Calculated properties

BiSiTe3 (#148), oxygen dopant on a tellurium site by r2SCAN+rVV10 with HSE06 band edges => unpaired electrons (charge 0) 0.00, unpaired electrons (charge -1) 1
URbO3Cl (#11) by r2SCAN => highest polar longitudinal frequency 910 cm-1
HfZr2NbN4 (P2/m) by r2SCAN => electrons per atom (filled shells, N 2p) 4.1, band centre from the Fermi level (filled shells, N 2p) -5.67 eV
Mo5Sb4 (#87) by r2SCAN => energy of formation 0.05 eV per atom
GaPd2Hf2Sb (#122) by r2SCAN => gap slope with pressure 7.2 meV/GPa, calculated gap slope with log volume -0.99 eV, calculated least direct gap slope with log volume -0.99 eV, hydrostatic bulk modulus 137 GPa
ZnNb4C3 (#194) by r2SCAN => absorption of a small sphere in water (400 to 700 nm) 11 μm²/μm³, absorption of a small sphere in water (700 to 1350 nm) 3.1 μm²/μm³
interface between Fe(110) and SiO2(100) (rutile type) by r2SCAN+rVV10 with HSE06 band edges => electron barrier 3.65 eV
Ag6PF12 (#148) by r2SCAN => magnetisation 0.040 T, spin polarisation at Fermi level -93 %
Ga2GeSe (#122) by strained cells' stresses (r2SCAN+rVV10) => longitudinal modulus, as AMSET was given it 110 GPa
SnCoTi4 (#124) by r2SCAN => volume 17.1 Å³ per atom
HfZnMgO4 (#91) by r2SCAN+rVV10 => shear modulus 75 GPa, Young's modulus 195 GPa
ScZr (Pmmn) by r2SCAN => colour CIELAB (L*) 80, colour CIELAB (a*) 0.00, colour CIELAB (b*) -1, colour CIELAB (C*) 1
stannite SnHgCu2S4, copper on the tin site, under the most favorable growth conditions for the defect by r2SCAN with HSE06 band edges (remark: further charges may be stable) => formation energy with Fermi level in mid gap 1.20 eV
hexagonal CdSe(11-20) deposited on cubic Ca3BiN(110) by r2SCAN+rVV10 => work of separation 0.91 J/m², shortest distance across 2.20 Å
Sc4GeSe3 (#69) by PBEsol => calculated band gap 0.00 eV
BaCaBO3F (#8) by r2SCAN => volume 14.7 Å³ per atom